* Sc$_{4}$Sb$_{3}$P (space group Pm-3m): PBEsol isotropic shear modulus μ (Hill approximation) 43.29 GPa, polycrystalline Young's modulus (Hill) 109.6 GPa, ω$_{max}$(Γ) of the simulation cell 256.3 cm^-1, formation energy referenced to the Fm-3m phases of ScSb and ScP 90.81 meV atom⁻¹, Poisson's ratio (Hill) 0.266, polycrystalline P-wave velocity 5.103 km/s
* PbBa$_{3}$Br$_{8}$ (space group I4/mmm): HSE06 calculated band gap E$_{g}$ 4.61 eV